According to r2SCAN, cubic Ge1 Rh1 Ti1 (F-43m, cubic) has a net magnetic moment per formula unit of 0.9 μB.
According to r2SCAN, MoPdSi (F-43m) (remark: another spin order may be lower) has a net magnetic moment per formula unit of 2.00 μB.
At the MS2 level, C14 ScFe2 (P63/mmc) shows a net magnetic moment per formula unit of 2.98 μB.
According to r2SCAN, cubic Mo1 Ni7 (Fm-3m, cubic) has a net magnetic moment per formula unit of 2.21 μB.
At the PBE+U level, tetragonal Co1 F6 Li1 Zn1 (P42nm, tetragonal) (remark: other calculations of this phase find no net moment) shows a net magnetic moment per formula unit of 4.00 μB.
At the r2SCAN+rVV10 level, monoclinic Cd1 Cu2 S4 Si1 (Pc, monoclinic) shows a net magnetic moment per formula unit of 0.00 μB.
According to r2SCAN+rVV10, orthorhombic Ru1 S36 W17 (Amm2, orthorhombic) has a net magnetic moment per formula unit of 0.00 μB.
At the HSE06+D3 level, BaS2 (P63/mmc) shows a net magnetic moment per formula unit of 0.00 μB.
At the r2SCAN level, trigonal Bi6 K2 Mg1 (P-3m1, trigonal) shows a net magnetic moment per formula unit of 0.00 μB.
According to r2SCAN+U, Zn2Mo3O8 (R-3m) has a net magnetic moment per formula unit of 0.00 μB.
According to r2SCAN+rVV10, ZnGeF6 (R-3) has a net magnetic moment per formula unit of 0.00 μB.
According to HSE03, orthorhombic Co6 Fe1 Pd1 (Cmmm, orthorhombic) (remark: another spin order may be lower) has a net magnetic moment per formula unit of 15.72 μB.
According to r2SCAN+rVV10, MgNb2RuSe6 (P2/m) (remark: the magnetic order is undecided) has a net magnetic moment per formula unit of 0.07 μB.
At the r2SCAN+rVV10 level, tetragonal Ag1 In1 Si1 Te4 (I-4, tetragonal) shows a net magnetic moment per formula unit of 0.00 μB.
At the r2SCAN+D4 level, trigonal Rh1 Te1 Zn1 (P-3m1, trigonal) shows a net magnetic moment per formula unit of 0.00 μB.
According to r2SCANh, SrSnAs2 (I4/mcm) has a net magnetic moment per formula unit of 0.00 μB.